Computed values

We ran SevenNet-0 (machine-learned potential) on the (100) surface plane of tetragonal Zn2SnGeAs4 [I-4, tetragonal] (slab thickness = 14.4 Å) and found that its surface energy is 0.54 J/m².
When the (100) surface plane of tetragonal UFe2Si2 [I4/mmm, tetragonal] (slab thickness = 3.9 Å) is calculated with GGA-PBEsol, the surface energy is 1.87 J/m².